Calculated properties

Formula & Symmetry & Theory & Shear modulus [GPa] & Young's modulus [GPa] \\
\hline
CaCu5V2O12 & Pn-3 & r2SCAN & 83 & 219 \\